First-principles data

Calculations on NbCs₃F₇ (Cm) with r2SCAN meta-GGA yield an energy above hull of 27 meV/atom, a cohesive energy of 4.50 eV/atom and a density of 4.21 g/cm³.
With r2SCAN+rVV10, we obtain for Na2SrCdAs2 (Pmc21) an energy above hull of 0.0 meV/atom, a cohesive energy of 2.77 eV/atom and a density of 4.44 g/cm³.